First-principles data

Q: What does r2SCAN give for Mg3 Ti4 (P6/mmm, No. 191)?
A: The density is 3.352 g/cm³, the mean distance to the nearest neighbour is 2.647 Å, the lattice constant a is 5.337 Å, the lattice constant c is 5.310 Å and the mean distance from the Mg site to its 12 nearest neighbours is 2.943 Å.